Calculated properties

SrRu2O6 (P-31m) by r²SCAN => vib. entropy (50 K) 14.4 J/(mol K), vib. entropy (100 K) 46.8 J/(mol K), vib. entropy (200 K) 117.0 J/(mol K), vib. entropy (298 K) 177.3 J/(mol K), vib. entropy (600 K) 312.3 J/(mol K), vib. entropy (1000 K) 421.2 J/(mol K)
SrMgCo(PO4)2 (P-1, #2) by r2SCAN+U => vib. entropy (50 K) 14 J/(mol K), vib. entropy (100 K) 56 J/(mol K), vib. entropy (200 K) 148 J/(mol K), vib. entropy (298 K) 226 J/(mol K), vib. entropy (600 K) 404 J/(mol K), vib. entropy (1000 K) 556 J/(mol K)
KSn2Br5 (I4/mcm, #140) by r2SCAN+rVV10 => vib. entropy (50 K) 92.8 J/(mol K), vib. entropy (100 K) 198.4 J/(mol K), vib. entropy (200 K) 325.6 J/(mol K), vib. entropy (298 K) 404.0 J/(mol K), vib. entropy (600 K) 541.6 J/(mol K), vib. entropy (1000 K) 643.2 J/(mol K)
Zn3Ga2Cr12S24 (I-4m2, #119) by r²SCAN => vib. entropy (50 K) 49 J/(mol K), vib. entropy (100 K) 230 J/(mol K), vib. entropy (200 K) 648 J/(mol K), vib. entropy (298 K) 984 J/(mol K), vib. entropy (600 K) 1648 J/(mol K), vib. entropy (1000 K) 2161 J/(mol K)
SrGeOS2 (P212121, #19) by r²SCAN => vib. entropy (50 K) 18.0 J/(mol K), vib. entropy (100 K) 51.0 J/(mol K), vib. entropy (200 K) 105.5 J/(mol K), vib. entropy (298 K) 145.5 J/(mol K), vib. entropy (600 K) 225.0 J/(mol K), vib. entropy (1000 K) 286.5 J/(mol K)
Fe2Co3Ge (P-3m1, #164) by r²SCAN => vib. entropy (50 K) 5.4 J/(mol K), vib. entropy (100 K) 34.8 J/(mol K), vib. entropy (200 K) 103.2 J/(mol K), vib. entropy (298 K) 155.4 J/(mol K), vib. entropy (600 K) 254.4 J/(mol K), vib. entropy (1000 K) 330.0 J/(mol K)
farringtonite-type cobalt orthophosphate (Co3(PO4)2) by r2SCAN+U => vib. entropy (50 K) 14 J/(mol K), vib. entropy (100 K) 56 J/(mol K), vib. entropy (200 K) 147 J/(mol K), vib. entropy (298 K) 225 J/(mol K), vib. entropy (600 K) 403 J/(mol K), vib. entropy (1000 K) 554 J/(mol K)
C6H5O2N (P-1, #2) by r2SCAN+rVV10 => vib. entropy (50 K) 18 J/(mol K), vib. entropy (100 K) 49 J/(mol K), vib. entropy (200 K) 99 J/(mol K), vib. entropy (298 K) 143 J/(mol K), vib. entropy (600 K) 262 J/(mol K), vib. entropy (1000 K) 389 J/(mol K)
Ba3Sr3Bi2N2 (P63/mmc, #194) by r2SCAN+rVV10 => vib. entropy (50 K) 89 J/(mol K), vib. entropy (100 K) 199 J/(mol K), vib. entropy (200 K) 343 J/(mol K), vib. entropy (298 K) 435 J/(mol K), vib. entropy (600 K) 605 J/(mol K), vib. entropy (1000 K) 731 J/(mol K)
L21-Ni2TiAl by r²SCAN => vib. entropy (50 K) 8.4 J/(mol K), vib. entropy (100 K) 33.6 J/(mol K), vib. entropy (200 K) 81.2 J/(mol K), vib. entropy (298 K) 115.6 J/(mol K), vib. entropy (600 K) 182.0 J/(mol K), vib. entropy (1000 K) 232.0 J/(mol K)
CuZn2GaTe4 (I-42m, #121) by r2SCAN+rVV10 => vib. entropy (50 K) 51.2 J/(mol K), vib. entropy (100 K) 130.4 J/(mol K), vib. entropy (200 K) 246.4 J/(mol K), vib. entropy (298 K) 320.8 J/(mol K), vib. entropy (600 K) 457.6 J/(mol K), vib. entropy (1000 K) 559.2 J/(mol K)
CdThMo3O12 (P63/m, #176) by r²SCAN => vib. entropy (50 K) 41 J/(mol K), vib. entropy (100 K) 124 J/(mol K), vib. entropy (200 K) 275 J/(mol K), vib. entropy (298 K) 393 J/(mol K), vib. entropy (600 K) 643 J/(mol K), vib. entropy (1000 K) 847 J/(mol K)
La2NI3 (C2/m, #12) by r2SCAN+rVV10 => vib. entropy (50 K) 45.0 J/(mol K), vib. entropy (100 K) 108.6 J/(mol K), vib. entropy (200 K) 193.2 J/(mol K), vib. entropy (298 K) 248.4 J/(mol K), vib. entropy (600 K) 349.8 J/(mol K), vib. entropy (1000 K) 425.4 J/(mol K)
yttrium oxide carbodiimide (Y2O2(CN2)) (P-3m1, #164) by r²SCAN => vib. entropy (50 K) 5.6 J/(mol K), vib. entropy (100 K) 28.0 J/(mol K), vib. entropy (200 K) 81.2 J/(mol K), vib. entropy (298 K) 126.7 J/(mol K), vib. entropy (600 K) 225.4 J/(mol K), vib. entropy (1000 K) 306.6 J/(mol K)
KLiZnO2 (C2/m) by r²SCAN => vib. entropy (50 K) 7.5 J/(mol K), vib. entropy (100 K) 30.0 J/(mol K), vib. entropy (200 K) 75.0 J/(mol K), vib. entropy (298 K) 112.0 J/(mol K), vib. entropy (600 K) 189.5 J/(mol K), vib. entropy (1000 K) 251.0 J/(mol K)
CsCN5 (P21/c, #14) by r²SCAN => vib. entropy (50 K) 27.3 J/(mol K), vib. entropy (100 K) 61.6 J/(mol K), vib. entropy (200 K) 109.2 J/(mol K), vib. entropy (298 K) 143.5 J/(mol K), vib. entropy (600 K) 224.7 J/(mol K), vib. entropy (1000 K) 299.6 J/(mol K)